Calculated properties

Y<sub>2</sub>TiSi<sub>2</sub> (P4/mbm, tetragonal) | r²SCAN | E above hull 51 meV per atom | cohesive energy E<sub>c</sub> 5.21 eV per atom | DOS at the Fermi level 0.44 per eV per atom | bare Sommerfeld coefficient 5.15 mJ/(mol K²) | ρ<sub>calc</sub> 4.40 g/cm3
CaMgIn4 (Immm) | r²SCAN | E above hull 43 meV per atom | cohesive energy E<sub>c</sub> 2.54 eV per atom | DOS at the Fermi level 0.33 per eV per atom | bare Sommerfeld coefficient 4.68 mJ/(mol K²) | ρ<sub>calc</sub> 5.53 g/cm3
Mg<sub>2</sub>Cu<sub>2</sub>SbAs (Pm, monoclinic) | r²SCAN | E above hull 65 meV per atom | cohesive energy E<sub>c</sub> 3.12 eV per atom | DOS at the Fermi level 0.07 per eV per atom | bare Sommerfeld coefficient 0.96 mJ/(mol K²) | ρ<sub>calc</sub> 5.62 g/cm3 | formation enthalpy with spin-orbit coupling -0.349 eV per atom
La3Zn2In (Cmmm) | r²SCAN | E above hull 35 meV per atom | cohesive energy E<sub>c</sub> 3.27 eV per atom | DOS at the Fermi level 1.16 per eV per atom | bare Sommerfeld coefficient 16.38 mJ/(mol K²) | ρ<sub>calc</sub> 6.51 g/cm3
Y4Ag3Sn (I4/mmm) | r²SCAN | E above hull 47 meV per atom | cohesive energy E<sub>c</sub> 4.00 eV per atom | DOS at the Fermi level 0.60 per eV per atom | bare Sommerfeld coefficient 11.28 mJ/(mol K²) | ρ<sub>calc</sub> 6.72 g/cm3 | formation enthalpy with spin-orbit coupling -0.457 eV per atom
ZrTi<sub>2</sub>In<sub>5</sub> (I4/mmm, tetragonal) | r²SCAN | E above hull 10 meV per atom | cohesive energy E<sub>c</sub> 3.68 eV per atom | DOS at the Fermi level 0.45 per eV per atom | bare Sommerfeld coefficient 8.48 mJ/(mol K²) | ρ<sub>calc</sub> 7.67 g/cm3
ScRh<sub>2</sub>PdB (P4/mmm, tetragonal) | r²SCAN | E above hull 7 meV per atom | cohesive energy E<sub>c</sub> 5.82 eV per atom | DOS at the Fermi level 0.04 per eV per atom | bare Sommerfeld coefficient 0.45 mJ/(mol K²) | ρ<sub>calc</sub> 8.76 g/cm3
Sr<sub>3</sub>Ir<sub>2</sub>Ge<sub>2</sub> (Pbcm, orthorhombic) | r²SCAN | E above hull 0.0 meV per atom | cohesive energy E<sub>c</sub> 4.55 eV per atom | DOS at the Fermi level 0.41 per eV per atom | bare Sommerfeld coefficient 6.72 mJ/(mol K²) | ρ<sub>calc</sub> 7.78 g/cm3 | formation enthalpy with spin-orbit coupling -0.619 eV per atom
Sc<sub>4</sub>SbTe<sub>4</sub> (C2/m, monoclinic) | r2SCAN+rVV10 | E above hull 6 meV per atom | cohesive energy E<sub>c</sub> 4.67 eV per atom | DOS at the Fermi level 0.30 per eV per atom | bare Sommerfeld coefficient 6.39 mJ/(mol K²) | ρ<sub>calc</sub> 5.44 g/cm3 | formation enthalpy with spin-orbit coupling -1.371 eV per atom
SrCePt2As2 (P-3m1) | r²SCAN | E above hull 0.0 meV per atom | cohesive energy E<sub>c</sub> 5.11 eV per atom | DOS at the Fermi level 0.77 per eV per atom | bare Sommerfeld coefficient 10.92 mJ/(mol K²) | ρ<sub>calc</sub> 9.37 g/cm3 | formation enthalpy with spin-orbit coupling -1.277 eV per atom
MoGa<sub>5</sub> (R-3c, rhombohedral) | r²SCAN | E above hull 106 meV per atom | cohesive energy E<sub>c</sub> 3.34 eV per atom | DOS at the Fermi level 0.21 per eV per atom | bare Sommerfeld coefficient 3.00 mJ/(mol K²) | ρ<sub>calc</sub> 7.80 g/cm3
MnPd<sub>6</sub>In<sub>3</sub> (P2<sub>1</sub>/m, monoclinic) | r²SCAN | E above hull 50 meV per atom | cohesive energy E<sub>c</sub> 4.03 eV per atom | DOS at the Fermi level 0.31 per eV per atom | bare Sommerfeld coefficient 7.4 mJ/(mol K²) | ρ<sub>calc</sub> 10.51 g/cm3
Ca6Pt3Ag (P21/m) | r²SCAN | E above hull 86 meV per atom | cohesive energy E<sub>c</sub> 3.92 eV per atom | DOS at the Fermi level 0.47 per eV per atom | bare Sommerfeld coefficient 11.0 mJ/(mol K²) | ρ<sub>calc</sub> 5.73 g/cm3 | formation enthalpy with spin-orbit coupling -0.642 eV per atom
Mg<sub>2</sub>CuAu<sub>5</sub> (Pbam, orthorhombic) | r²SCAN | E above hull 17 meV per atom | cohesive energy E<sub>c</sub> 3.42 eV per atom | DOS at the Fermi level 0.30 per eV per atom | bare Sommerfeld coefficient 5.68 mJ/(mol K²) | ρ<sub>calc</sub> 13.74 g/cm3 | formation enthalpy with spin-orbit coupling -0.376 eV per atom
ScAu4In (Cmmm) | r²SCAN | E above hull 20 meV per atom | cohesive energy E<sub>c</sub> 3.89 eV per atom | DOS at the Fermi level 0.35 per eV per atom | bare Sommerfeld coefficient 4.98 mJ/(mol K²) | ρ<sub>calc</sub> 14.19 g/cm3 | formation enthalpy with spin-orbit coupling -0.546 eV per atom
Sr<sub>3</sub>Pd<sub>2</sub>Ag (Pnma, orthorhombic) | r²SCAN | E above hull 49 meV per atom | cohesive energy E<sub>c</sub> 3.20 eV per atom | DOS at the Fermi level 0.52 per eV per atom | bare Sommerfeld coefficient 7.32 mJ/(mol K²) | ρ<sub>calc</sub> 5.55 g/cm3
MgPd3Ga (Cmcm) | r²SCAN | E above hull 54 meV per atom | cohesive energy E<sub>c</sub> 4.01 eV per atom | DOS at the Fermi level 0.37 per eV per atom | bare Sommerfeld coefficient 4.30 mJ/(mol K²) | ρ<sub>calc</sub> 9.26 g/cm3
RbLa<sub>2</sub>Cl<sub>8</sub> (Cmmm, orthorhombic) | r2SCAN+rVV10 | E above hull 57 meV per atom | cohesive energy E<sub>c</sub> 4.28 eV per atom | DOS at the Fermi level 0.04 per eV per atom | bare Sommerfeld coefficient 1.1 mJ/(mol K²) | ρ<sub>calc</sub> 3.33 g/cm3
Mn<sub>3</sub>Pt<sub>12</sub>Au (P4/mmm, tetragonal) | r²SCAN | E above hull 17 meV per atom | cohesive energy E<sub>c</sub> 5.46 eV per atom | DOS at the Fermi level 0.77 per eV per atom | bare Sommerfeld coefficient 29.1 mJ/(mol K²) | ρ<sub>calc</sub> 18.5 g/cm3 | formation enthalpy with spin-orbit coupling -0.359 eV per atom
Sc2Rh2In3 (C2/m) | r²SCAN | E above hull 62 meV per atom | cohesive energy E<sub>c</sub> 4.42 eV per atom | DOS at the Fermi level 0.47 per eV per atom | bare Sommerfeld coefficient 7.70 mJ/(mol K²) | ρ<sub>calc</sub> 7.67 g/cm3
Ti<sub>3</sub>MoGa<sub>2</sub> (P4/mmm, tetragonal) | r²SCAN | E above hull 58 meV per atom | cohesive energy E<sub>c</sub> 4.66 eV per atom | DOS at the Fermi level 0.46 per eV per atom | bare Sommerfeld coefficient 6.48 mJ/(mol K²) | ρ<sub>calc</sub> 6.66 g/cm3
ZrPdAuGa (F-43m, cubic) | r²SCAN | E above hull 109 meV per atom | cohesive energy E<sub>c</sub> 4.62 eV per atom | DOS at the Fermi level 0.39 per eV per atom | bare Sommerfeld coefficient 3.64 mJ/(mol K²) | ρ<sub>calc</sub> 11.16 g/cm3 | formation enthalpy with spin-orbit coupling -0.622 eV per atom
MgTi<sub>4</sub> (Immm, orthorhombic) | r²SCAN | E above hull 95 meV per atom | cohesive energy E<sub>c</sub> 3.99 eV per atom | DOS at the Fermi level 0.76 per eV per atom | bare Sommerfeld coefficient 9.00 mJ/(mol K²) | ρ<sub>calc</sub> 3.89 g/cm3
CaAu6Sb2 (C2/m) | r²SCAN | E above hull 97 meV per atom | cohesive energy E<sub>c</sub> 3.30 eV per atom | DOS at the Fermi level 0.32 per eV per atom | bare Sommerfeld coefficient 6.75 mJ/(mol K²) | ρ<sub>calc</sub> 11.93 g/cm3 | formation enthalpy with spin-orbit coupling -0.220 eV per atom
Ca<sub>2</sub>GaAl<sub>7</sub> (P4mm, tetragonal) | r²SCAN | E above hull 0.0 meV per atom | cohesive energy E<sub>c</sub> 3.48 eV per atom | DOS at the Fermi level 0.30 per eV per atom | bare Sommerfeld coefficient 7.0 mJ/(mol K²) | ρ<sub>calc</sub> 2.72 g/cm3
HfZrSnC (P-6m2, hexagonal) | r²SCAN | E above hull 8 meV per atom | cohesive energy E<sub>c</sub> 6.59 eV per atom | DOS at the Fermi level 0.39 per eV per atom | bare Sommerfeld coefficient 3.64 mJ/(mol K²) | ρ<sub>calc</sub> 9.39 g/cm3 | formation enthalpy with spin-orbit coupling -0.858 eV per atom
Pd2Pt4Ag (C2/m) | r²SCAN | E above hull 40 meV per atom | cohesive energy E<sub>c</sub> 4.84 eV per atom | DOS at the Fermi level 1.39 per eV per atom | bare Sommerfeld coefficient 22.96 mJ/(mol K²) | ρ<sub>calc</sub> 16.98 g/cm3 | formation enthalpy with spin-orbit coupling -0.014 eV per atom
Ti<sub>4</sub>In<sub>3</sub>Al (P4/mmm, tetragonal) | r²SCAN | E above hull 5 meV per atom | cohesive energy E<sub>c</sub> 3.99 eV per atom | DOS at the Fermi level 0.62 per eV per atom | bare Sommerfeld coefficient 11.76 mJ/(mol K²) | ρ<sub>calc</sub> 6.36 g/cm3
Mg<sub>6</sub>PdCu (I4/mmm, tetragonal) | r²SCAN | E above hull 41 meV per atom | cohesive energy E<sub>c</sub> 2.49 eV per atom | DOS at the Fermi level 0.28 per eV per atom | bare Sommerfeld coefficient 5.36 mJ/(mol K²) | ρ<sub>calc</sub> 3.49 g/cm3
ScHf<sub>4</sub>Zr<sub>4</sub> (I4/mmm, tetragonal) | r²SCAN | E above hull 96 meV per atom | cohesive energy E<sub>c</sub> 5.73 eV per atom | DOS at the Fermi level 1.39 per eV per atom | bare Sommerfeld coefficient 29.52 mJ/(mol K²) | ρ<sub>calc</sub> 9.00 g/cm3 | formation enthalpy with spin-orbit coupling 0.069 eV per atom
Ca<sub>3</sub>Mg<sub>2</sub>Sb<sub>4</sub> (C2/m, monoclinic) | r2SCAN+rVV10 | E above hull 50 meV per atom | cohesive energy E<sub>c</sub> 3.31 eV per atom | DOS at the Fermi level 0.12 per eV per atom | bare Sommerfeld coefficient 2.61 mJ/(mol K²) | ρ<sub>calc</sub> 4.22 g/cm3 | formation enthalpy with spin-orbit coupling -0.925 eV per atom
ZrTi<sub>3</sub>S<sub>6</sub> (P-31c, trigonal) | r²SCAN | E above hull 40 meV per atom | cohesive energy E<sub>c</sub> 5.41 eV per atom | DOS at the Fermi level 0.35 per eV per atom | bare Sommerfeld coefficient 8.2 mJ/(mol K²) | ρ<sub>calc</sub> 3.73 g/cm3